Q: What does DD-RSH-CAM give for the F self-interstitial in perovskite potassium magnesium fluoride (Pm-3m)?
A: The transition level above valence band (+1/0) is 2.31 eV, the transition level below conduction band (+1/0) is 11.72 eV, the transition level above valence band (0/-1) is 6.15 eV and the transition level below conduction band (0/-1) is 7.88 eV.